DFT results

crystal  space group  case  theory  remark  result
α-alumina  R$\bar{3}$c  O$_\text{i}$–Ga$_\text{Al}$  hybrid DFT (HSE06)  the host may rearrange around Ga_Al–O_i(+2)  transition level above valence band (+2/+1) 0.16 eV; transition level below conduction band (+2/+1) 7.94 eV
C$_4$H$_8$ClN  P2$_1$/c  -  r2SCAN+rVV10  -  energy above hull 250 meV/atom; cohesive energy 4.12 eV/atom; density 1.23 g/cm³
PtPdSe$_4$  P2$_1$/c  -  MACE-MPA-0 (machine-learned potential)  doubtful: the cell and its end members may not have kept one structure  energy of mixing from PdSe2 and PtSe2 in the Pbca structure -3.095 meV/atom
CH$_3$EuO$_7$S  P4$_3$  -  r2SCAN+rVV10  -  electrons per atom (filled shells, C 2p) 1.9; band centre from the valence band top (filled shells, C 2p) -5.81 eV; electrons per atom (filled shells, S 3p) 1.2; band centre from the valence band top (filled shells, S 3p) -6.14 eV; electrons per atom (filled shells, O 2p) 4.8; band centre from the valence band top (filled shells, O 2p) -3.00 eV
BaVO2(PO4)  P21/c  holes  HSE06+SOC  -  Seebeck coefficient at 900 K (doping 1e+18 per cm³) 804 μV/K; Seebeck coefficient at 900 K (doping 1e+19 per cm³) 606 μV/K; Seebeck coefficient at 900 K (doping 1e+20 per cm³) 408 μV/K; Seebeck coefficient at 900 K (doping 1e+21 per cm³) 215 μV/K
monoclinic germanium arsenide  -  -  r2SCAN+rVV10  -  bulk modulus 34 GPa
Al$_3$Cu$_2$PtAg$_2$  Cmm2  on the lattice of Ir2PtCu2Al3  DFT (PBEsol)  -  density of states within about 0.2 eV of the Fermi level 0.274 states/eV per atom
AgXe$_2$F$_{10}$P  I4/mcm  conduction electrons  HSE06+SOC  -  highest power factor over relaxation time (300 K) 8.0 ×10¹⁰ W/(m K² s); highest power factor over relaxation time (600 K) 21 ×10¹⁰ W/(m K² s); highest power factor over relaxation time (900 K) 29 ×10¹⁰ W/(m K² s)